* CaLaCuO4 in I4mm: DFT (r2SCAN) volume of the unit cell 174.9 Å³, number of atoms in the cell 14
* CdBi2 in I4/mmm: r²SCAN+rVV10 volume of the unit cell 187.2 Å³, number of atoms in the cell 6
* NaBC in P63/mmc: DFT (r2SCAN) volume of the unit cell 113.5 Å³, number of atoms in the cell 12, volume per atom 9.460 Å³
* CeCd(AsO4)2 in I-4m2: DFT (r2SCAN) volume of the unit cell (Z = 2) 320.9 Å³
* AuClCsF₂ in C2/m: DFT (PBEsol) volume of the unit cell 541.2 Å³, number of formula units Z 4
* Co₂Fe₅Ni₅ in C2/m: MACE-MPA-0 (machine-learned potential) volume of the unit cell (Z = 2) 274.2 Å³
* Ca₂P₂Se₆ in P2₁/c: DFT (r2SCAN) volume of the unit cell (20 atoms) 506.6 Å³
* ordered Ba₀.₅Sr₀.₅Bi₂O₆ in C2/m: DFT (r2SCAN) volume of the unit cell 606.1 Å³, number of atoms in the cell 36
* LaPd₂Y in Fm-3m: DFT (r2SCAN) volume of the unit cell (16 atoms) 370.4 Å³
* Mn₂Mo in Fmmm: r²SCAN+rVV10 (remark: doubtful) volume of the unit cell 171.0 Å³, number of formula units Z 4, volume per atom 14.25 Å³
* AlAs₄BIn₂ in Amm2: TPSS volume of the unit cell 374.7 Å³, number of formula units Z 2
* cubic perovskite KNiF3 in Pm-3m: DFT (PBE) volume of the unit cell 66.90 Å³, number of formula units Z 1, volume per atom 13.38 Å³